a-Si78O10H12 (at.%, 2.380 g/cc) / r2SCAN+rVV10 (remark: a learned potential made the glass; this method failed its lab check; its conductivities tend to be low) / Allen–Feldman κ at 100 K 0.393 W/m-K / Allen–Feldman κ at 150 K 0.509 W/m-K / Allen–Feldman κ at 200 K 0.577 W/m-K / Allen–Feldman κ at 250 K 0.618 W/m-K / Allen–Feldman κ at 400 K 0.674 W/m-K / Allen–Feldman κ at 500 K 0.689 W/m-K
a-Si0.76Al0.24O0.63N0.83 / r2SCAN+rVV10 (remark: a learned potential made the glass; this method failed its lab check; its conductivities tend to be low) / Allen–Feldman κ at 100 K 0.477 W/m-K / Allen–Feldman κ at 150 K 0.754 W/m-K / Allen–Feldman κ at 200 K 0.966 W/m-K / Allen–Feldman κ at 250 K 1.12 W/m-K / Allen–Feldman κ at 400 K 1.40 W/m-K / Allen–Feldman κ at 500 K 1.50 W/m-K
a-Al2O3-B2O3 (molar ratio 80:20) / r2SCAN+rVV10 (remark: a learned potential made the glass; this method failed its lab check; its conductivities tend to be low) / Allen–Feldman κ at 600 K 1.69 W/m-K
a-Se70Sb30 / r2SCAN+rVV10 (remark: this method failed its lab check; its conductivities tend to be low) / Allen–Feldman κ at 600 K 0.158 W/m-K
a-Al2O3–MgO–SiO2 (42.9 mol% Al2O3, 47.1 mol% MgO, 10 mol% SiO2) / r2SCAN+rVV10 (remark: a learned potential made the glass; this method failed its lab check; its conductivities tend to be low) / Allen–Feldman κ at 600 K 1.72 W/m-K
a-Al0.58Zr0.42O0.73N0.65 / r2SCAN+rVV10 (remark: a learned potential made the glass; this method failed its lab check; its conductivities tend to be low) / Allen–Feldman κ at 600 K 1.26 W/m-K
a-HfO2–La2O3–Al2O3–ZrO2 (51.4 mol% HfO2, 21.5 mol% La2O3, 17.4 mol% Al2O3, 9.7 mol% ZrO2) / r2SCAN+rVV10 (remark: a learned potential made the glass; this method failed its lab check; its conductivities tend to be low) / Allen–Feldman κ at 100 K 0.380 W/m-K / Allen–Feldman κ at 150 K 0.526 W/m-K / Allen–Feldman κ at 200 K 0.636 W/m-K / Allen–Feldman κ at 250 K 0.715 W/m-K / Allen–Feldman κ at 400 K 0.842 W/m-K / Allen–Feldman κ at 500 K 0.881 W/m-K
a-Si65N35 (2.270 g/cc) / r2SCAN+rVV10 (remark: a learned potential made the glass; this method failed its lab check; its conductivities tend to be low) / Allen–Feldman κ at 100 K 0.380 W/m-K / Allen–Feldman κ at 150 K 0.544 W/m-K / Allen–Feldman κ at 200 K 0.651 W/m-K / Allen–Feldman κ at 250 K 0.721 W/m-K / Allen–Feldman κ at 400 K 0.825 W/m-K / Allen–Feldman κ at 500 K 0.856 W/m-K